DFT results

formula & symmetry & functional & lightness (L*) & a* value & CIE b* & chroma (C*$_{ab}$) \\
\hline
BiRhTe & P2$_{1}$/c & DFT-r2SCAN & 78 & 0.00 & -1 & 1 \\
GaS$_{4}$Sc$_{6}$ & Cmcm & DFT-r2SCAN & 76 & 1 & 17 & 17 \\
Nb5VMo6 & Immm & DFT-r2SCAN & 80 & -1 & -1 & 1 \\
Ag$_{2}$AuS$_{4}$Si & I-42m & DFT-r2SCAN & 46 & 3 & -13 & 13 \\
AgZn$_{17}$Zr & R3m & DFT-r2SCAN & 84 & 0.00 & -2 & 2 \\
Heusler InPd$_{2}$Y & - & DFT-r2SCAN & 75 & 9 & 36 & 37 \\
Cu3Ag5 & P4mm & DFT-r2SCAN & 91 & 3 & 16 & 16 \\
Rh$_{3}$Sc$_{2}$Zr & P4/mmm & DFT-r2SCAN & 71 & 6 & 13 & 14 \\
Cu$_{2}$In$_{5}$Sr & Immm & DFT-r2SCAN & 88 & -1 & 4 & 4 \\
PtZn$_{2}$Zr & Cmcm & DFT-r2SCAN & 79 & -3 & 2 & 4 \\
AgCTi$_{2}$ & R-3m & DFT-r2SCAN & 69 & -1 & 0.00 & 2 \\
Au$_{4}$Cu$_{2}$La$_{3}$ & C2/m & DFT-r2SCAN & 77 & 14 & 9 & 17 \\
AgPd$_{3}$ & Imm2 & DFT-r2SCAN & 82 & 1 & 3 & 3 \\
Cu$_{3}$RuZr$_{4}$ & P4/mmm & DFT-r2SCAN & 77 & 3 & 9 & 9 \\
NbSb$_{2}$ & I4/mcm & DFT-r2SCAN & 76 & -1 & 2 & 2 \\
Hg$_{2}$Mg & I4/mmm & DFT-r2SCAN & 90 & 0.00 & -2 & 2 \\
La2Pd4Zn3Sn & P-4m2 & DFT-r2SCAN & 81 & 1 & 13 & 14 \\
InIrPdSc & F-43m & DFT-r2SCAN & 71 & 5 & 0.00 & 5 \\
Au$_{3}$Bi$_{8}$Ni & R-3 & r2SCAN+rVV10 & 87 & -1 & 2 & 2 \\
Y7Pt2Se2 & Imm2 & DFT-r2SCAN & 72 & 2 & 12 & 12 \\
Cu$_{2}$Pd$_{7}$Sr$_{3}$ & R-3m & DFT-r2SCAN & 80 & -1 & 5 & 5 \\
Au$_{2}$CaIn$_{5}$ & Immm & DFT-r2SCAN & 88 & 1 & 1 & 1 \\
Rh$_{7}$Sr$_{3}$Zn$_{2}$ & R-3m & DFT-r2SCAN & 85 & 1 & 5 & 5 \\
Mg3InSn2 & C2/c & DFT-r2SCAN & 90 & -1 & -1 & 1 \\